Calculated properties

[SevenNet-0 (machine-learned potential)] Ta₂WRu (Fm3̄m, No. 225): lowest optical phonon at the zone centre (negative if imaginary) = 71.86 cm⁻¹